B3LYP gives InAl2NP2 (I-4m2, #119) (sheared by +1.5% between the [100] and [001] axes) a theoretical VBM–CBM gap of 1.55 eV.
vdW-DF-cx gives Sc2Mg (Cmcm) a theoretical VBM–CBM gap of 0.00 eV.
r2SCAN predicts that Y4Ni3Ga (Pmm2) has a theoretical VBM–CBM gap of 0.00 eV.
HSE06 gives Sr2SnPbO6 (C2/m, #12) a theoretical VBM–CBM gap of 2.06 eV.
r2SCAN+SOC gives Cu2GeSTe2 (Imm2, #44) a theoretical VBM–CBM gap of 0.00 eV.
HSEsol predicts that Ti6Nb3NiPd2 (Cmmm, #65) has a theoretical VBM–CBM gap of 0.00 eV.
GFN1-xTB (tight binding) gives C (Fd-3m) (+1.2% uniaxial strain along [111]) a theoretical VBM–CBM gap of 5.78 eV. Measurements on unstrained C (diamond, Fd-3m) find a band gap of 5.4 eV (300 K).
evGW0@PBEsol predicts that Ca2MgSe3 (P-3m1, #164) has a theoretical VBM–CBM gap of 3.93 eV.
v2-sregTM gives Sc4Hf2TlIn (P4/mmm, #123) (superlattice, 1/1 stacking) a theoretical VBM–CBM gap of 0.00 eV.
rev-vdW-DF2 gives YVO4 (I41/amd, #141) (at 1.5 gigapascals) a theoretical VBM–CBM gap of 2.89 eV. Experimentally, YVO4 (I41/amd) at ambient pressure has a band gap of 3.8 eV.
r2SCAN gives KCdAu3(CN)6 (P312, #149) a theoretical VBM–CBM gap of 2.39 eV.
r2SCAN gives TiMoC2 (R3m, #160) a theoretical VBM–CBM gap of 0.00 eV.
r2SCAN predicts that Ba2V2Se2OF2 (I4/mmm, #139) (under uniaxial strain of +1.5% in the [100] direction) (remark: not the ground state) has a theoretical VBM–CBM gap of 0.41 eV.
HSE06 gives Tl2TmNpSe4 (P2/m, #10) (remark: 4f levels left out) a theoretical VBM–CBM gap of 1.77 eV.
LAK predicts that Hf2ZrTiO8 (Cmm2, #35) has a theoretical VBM–CBM gap of 3.21 eV.
HSE06 predicts that Hg2W9O27 (Cmc21, #36) has a theoretical VBM–CBM gap of 0.90 eV.
optB86b-vdW predicts that Hf5ZrZn2O2 (Amm2, #38) has a theoretical VBM–CBM gap of 0.00 eV.
r2SCANh predicts that AuInS2 (P42/m, #84) ((001) biaxial strain, ε = +0.5%) has a theoretical VBM–CBM gap of 3.69 eV.
HSE06 gives Ce2Ta3Nb3S12 (R32, #155) a theoretical VBM–CBM gap of 1.31 eV.
HSE06 gives CaNpTcO6 (P-31c, #163) a theoretical VBM–CBM gap of 2.32 eV.
TPSSh predicts that K2TlInSb2 (Cm, #8) (constrained to the K2AlInSb2 lattice) has a theoretical VBM–CBM gap of 0.57 eV.
HSE06 predicts that Li2CrTiO4 (Pnma, #62) has a theoretical VBM–CBM gap of 1.82 eV.
r2SCAN50 predicts that CaZnSiGeN4 (I-4, #82) (ε_biax = +2% in the (001) plane, all other strains zero) has a theoretical VBM–CBM gap of 6.20 eV.
r2SCAN gives ZnHf2S4 (P-4m2, #115) a theoretical VBM–CBM gap of 0.00 eV.
HISS gives LaIn2Al2 (I4/mmm, #139) a theoretical VBM–CBM gap of 0.00 eV.
LDA gives corundum-type V2O3 (R-3c) a theoretical VBM–CBM gap of 0.00 eV. Experiment gives V2O3 (monoclinic, C2/c) an optical gap of 0.66 eV (low-temperature insulating phase).
r2SCAN+D4 gives InBSb2 (P-4m2, #115) a theoretical VBM–CBM gap of 0.00 eV.
r2SCAN+rVV10 predicts that RbMgPuSe3 (Cmcm, #63) has a theoretical VBM–CBM gap of 1.01 eV.
GW (G0W0@r2SCAN) predicts that Be5Te3Se2 (I-4m2) has a theoretical VBM–CBM gap of 3.29 eV.
r2SCAN gives K3Cu8Co2S8 (I4/mmm, #139) a theoretical VBM–CBM gap of 0.00 eV.
GW (G0W0@r2SCAN) gives ScAlCO (R-3m, #166) a theoretical VBM–CBM gap of 1.54 eV.
HSE06, corrected for spin-orbit coupling gives Pb4(BO3)2(SO4) (P21/c, #14) a theoretical VBM–CBM gap of 3.98 eV. Measurements on it find a band gap of 4.03 eV (monoclinic).